First-principles data

| compound | symmetry | method | density of electronic states at ε_F [per eV per atom] |
|---|---|---|---|
| ScTiIn2 | P4/mmm, no. 123 | DFT (r2SCAN) | 0.25 |
| Nb2RhIr3 | Cmmm, no. 65 | DFT (r2SCAN) | 0.51 |
| U4PdGa12 | Im-3m, no. 229 | DFT (r2SCAN) | 0.34 |
| CaZn3 | Pnma, no. 62 | DFT (r2SCAN) | 0.42 |
| La2Pt4Ge3P | Pm, no. 6 | DFT (r2SCAN) | 0.50 |
| Nb3V4Fe2 | P-1, no. 2 | DFT (r2SCAN) | 0.79 |
| CaPd2Si2 | I4/mmm | DFT (r2SCAN) | 0.51 |
| HfZrSnN | P-6m2, no. 187 | DFT (r2SCAN) | 0.41 |
| Mg3RhZn8 | R3m, no. 160 | DFT (r2SCAN) | 0.21 |
| La8SnAs5 | I-4, no. 82 | r2SCAN+rVV10 | 0.82 |
| Zr2Mn3Ga | R-3m, no. 166 | DFT (r2SCAN) | 0.71 |
| MgPt6B3 | Cm, no. 8 | DFT (r2SCAN) | 0.24 |